1. AlB$_{2}$P$_{2}$As (I-4m2, no. 119), +1.5% uniaxial strain along [001]: PBEsol E(ε) − E(0) 2.188 meV/atom, σ (uniaxial, tension positive) 3.175 GPa
2. PbGeSi$_{14}$ (P-42m, no. 111), +2% biaxial strain in the (100) plane: PET-MAD-S 1.6 (machine-learned potential) E(ε) − E(0) 7.148 meV/atom, mean in-plane normal stress in the tension-positive convention 2.600 GPa
3. SnSiGe2 (R3m), +1% biaxial strain in the (10-10) plane, other dimensions held: PET-OMat-S (machine-learned potential) E(ε) − E(0) 2.058 meV/atom, mean in-plane normal stress in the tension-positive convention 1.271 GPa
4. CdHg$_{3}$Se$_{4}$ (P-43m, no. 215), -0.5% biaxial strain in the (001) plane: PBEsol E(ε) − E(0) 0.150 meV/atom, mean in-plane normal stress in the tension-positive convention -0.173 GPa
5. Na$_{2}$HgO$_{2}$ (I4/mmm, no. 139), -4.5% biaxial strain in the (001) plane, other dimensions held: PBE+D3 E(ε) − E(0) 18.41 meV/atom, mean in-plane normal stress in the tension-positive convention -4.788 GPa
6. β-cristobalite SiO2 (I-42d), -4.5% biaxial strain in the (110) plane: PET-OMAD-S (machine-learned potential) E(ε) − E(0) 15.36 meV/atom, mean in-plane normal stress in the tension-positive convention -3.761 GPa
7. 1T-lithium titanium disulfide, +1.6% biaxial strain in the (11-20) plane, other dimensions held: PET-MAD-S 1.6 (machine-learned potential) E(ε) − E(0) 4.110 meV/atom, mean in-plane normal stress in the tension-positive convention 2.529 GPa
8. zinc-blende boron monophosphide, +2.4% uniaxial strain along [111], other dimensions held: GFN1-xTB (tight binding) E(ε) − E(0) 7.742 meV/atom, σ (uniaxial, tension positive) 8.444 GPa
9. MgHgSe$_{2}$ (P3m1, no. 156), -2.25% uniaxial strain along [1-100], other dimensions held: PBEsol E(ε) − E(0) 3.130 meV/atom, σ (uniaxial, tension positive) -1.593 GPa
10. Os (P63/mmc), +1.6% biaxial strain in the (0001) plane, other dimensions held: SevenNet-0 (machine-learned potential) E(ε) − E(0) 18.82 meV/atom, mean in-plane normal stress in the tension-positive convention 12.75 GPa
11. antifluorite disodium telluride, -3% uniaxial strain along [001]: LDA E(ε) − E(0) 2.522 meV/atom, σ (uniaxial, tension positive) -0.872 GPa
12. Ca3NSb (Pm-3m), -1.6% uniaxial strain along [001]: LDA E(ε) − E(0) 2.633 meV/atom, σ (uniaxial, tension positive) -2.396 GPa